{"formula": "monoclinic zirconium dioxide", "sg": "P21/c, No. 14", "case": "complex formed by an aluminum-for-zirconium substitution and an aluminum-for-zirconium substitution", "xc": "HSE06", "binding energy (positive if they attract) (Fermi level at mid-gap) [eV]": 0.08, "binding energy (positive if they attract) (Fermi level at the conduction band's bottom) [eV]": 0.08, "binding energy (positive if they attract) (between neutral defects) [eV]": 1.89}
{"formula": "cubic indium(III) oxide", "case": "complex formed by fluorine in an interstitial position and a zinc-for-indium substitution", "xc": "PBE0", "remark": "Zn_In–F_i(0) can rearrange into a lower defect; the host may rearrange around Zn_In–F_i(0); Zn_In–F_i can rearrange into a lower defect; F_i can rearrange into a lower defect", "binding energy (positive if they attract) (Zn_In(0) + F_i(0) → Zn_In–F_i(0)) [eV]": 0.51}
{"formula": "diamond-cubic Ge", "sg": "Fd-3m", "case": "Al on Ge's site next to interstitial Li", "xc": "HSE06", "binding energy (positive if they attract) (Al_Ge(-1) + Li_i(+1) → Al_Ge–Li_i(0)) [eV]": 0.34}
{"formula": "InGaZnO4", "sg": "P2/m", "case": "Hf on In's site next to a vacancy of In, an ordered alloy", "xc": "HSE06", "remark": "Hf_In–v_In can rearrange into a lower defect", "binding energy (positive if they attract) (Fermi level at mid-gap) [eV]": 1.38, "binding energy (positive if they attract) (Fermi level at the conduction band's bottom) [eV]": 1.38}
{"formula": "zinc-blende Si0.5Ge0.5", "case": "complex formed by a vacancy on the germanium sublattice and a phosphorus-for-germanium substitution, an ordered alloy", "xc": "r2SCAN", "remark": "P_Ge–v_Ge(0) can rearrange into a lower defect; P_Ge–v_Ge can rearrange into a lower defect; v_Ge(-1) can rearrange into a lower defect", "binding energy (positive if they attract) (P_Ge(+1) + v_Ge(-1) → P_Ge–v_Ge(0)) [eV]": 0.51}
{"formula": "monoclinic gallium(III) oxide", "case": "complex formed by a carbon-for-oxygen substitution and an aluminum-for-gallium substitution", "xc": "PBE0", "remark": "Al_Ga–C_O(+2) has rearranged away from the named sites; the host may rearrange around Al_Ga–C_O(+2); the host may rearrange around C_O(+2)", "binding energy (positive if they attract) (Al_Ga(0) + C_O(+2) → Al_Ga–C_O(+2)) [eV]": -0.16}
{"formula": "hafnon (hafnium silicate)", "case": "complex formed by a vacancy on the silicon sublattice and a fluorine-for-oxygen substitution", "xc": "r2SCAN", "remark": "the host may rearrange around F_O–v_Si(0); F_O–v_Si can rearrange into a lower defect; v_Si can rearrange into a lower defect", "binding energy (positive if they attract) (F_O(+1) + v_Si(-1) → F_O–v_Si(0)) [eV]": 2.62}
{"formula": "cubic aluminum arsenide", "case": "complex formed by a silicon-for-aluminum substitution and a beryllium-for-aluminum substitution", "xc": "HSE06", "binding energy (positive if they attract) (Be_Al(-1) + Si_Al(+1) → Be_Al–Si_Al(0)) [eV]": 0.36}
{"formula": "CaF2", "sg": "Fm-3m", "case": "Na on Ca's site next to O on F's site", "xc": "PBE0", "binding energy (positive if they attract) (Na_Ca(-1) + O_F(0) → Na_Ca–O_F(-1)) [eV]": 0.11, "binding energy (positive if they attract) (Na_Ca(-1) + O_F(-1) → Na_Ca–O_F(-2)) [eV]": -0.95}
{"formula": "rutile GeO2", "sg": "P42/mnm", "case": "Al on Ge's site next to F on O's site", "xc": "r2SCAN", "binding energy (positive if they attract) (Al_Ge(-1) + F_O(+1) → Al_Ge–F_O(0)) [eV]": 0.69}
{"formula": "wurtzite beryllium oxide", "case": "complex formed by a lithium-for-beryllium substitution and a fluorine-for-oxygen substitution", "xc": "PBE0", "binding energy (positive if they attract) (F_O(+1) + Li_Be(0) → F_O–Li_Be(+1)) [eV]": 0.58, "binding energy (positive if they attract) (F_O(+1) + Li_Be(-1) → F_O–Li_Be(0)) [eV]": 1.24, "binding energy (positive if they attract) (F_O(-1) + Li_Be(-1) → F_O–Li_Be(-2)) [eV]": -0.25}
{"formula": "wurtzite gallium nitride", "case": "complex formed by a cadmium-for-gallium substitution and a carbon-for-nitrogen substitution", "xc": "HSE06", "remark": "C_N–Cd_Ga(+4) may not be converged; the host may rearrange around C_N(+3)", "binding energy (positive if they attract) (Fermi level at the valence band's top) [eV]": 4.56}
{"formula": "zinc-blende gallium arsenide", "case": "complex formed by lithium in an interstitial position and a vacancy on the gallium sublattice", "xc": "r2SCAN", "remark": "the atom fills the vacancy; v_Ga can rearrange into a lower defect", "binding energy (positive if they attract) (v_Ga(-3) + Li_i(+1) → v_Ga–Li_i(-2)) [eV]": 2.26}
{"formula": "wurtzite AlN", "sg": "P63mc", "case": "Be on Al's site next to C on N's site", "xc": "HSE06", "remark": "Be_Al–C_N(+4) may not be converged; C_N(+4) may not be converged", "binding energy (positive if they attract) (Be_Al(0) + C_N(+4) → Be_Al–C_N(+4)) [eV]": 3.84}
{"formula": "ordered Hf0.5Zr0.5O2", "sg": "Pc, No. 7", "case": "complex formed by an aluminum-for-zirconium substitution and an aluminum-for-zirconium substitution, an ordered alloy", "xc": "r2SCAN", "binding energy (positive if they attract) (Al_Zr(-1) + Al_Zr(-1) → Al_Zr–Al_Zr(-2)) [eV]": 0.17}
{"formula": "alpha-quartz silica", "sg": "P3221, No. 154", "case": "complex formed by an oxygen interstitial and a sulfur-for-oxygen substitution", "xc": "HSE06", "remark": "S_O–O_i(+2) has rearranged away from the named sites; the host may rearrange around S_O–O_i(+2)", "binding energy (positive if they attract) (S_O(+1) + O_i(+1) → S_O–O_i(+2)) [eV]": 3.33}